Crystal & Space group & Method & Result \\
\hline
Y$_4$MgZnS$_8$ & F$\bar{4}$3m & GGA-PBEsol & volume of the conventional unit cell 1315 Å³; number of formula units Z 4; volume per atom 23.48 Å³ \\
TiIrO$_4$ & I$\bar{4}$m2 & vdW-DF2 & volume of the conventional unit cell (12 atoms) 155.2 Å³ \\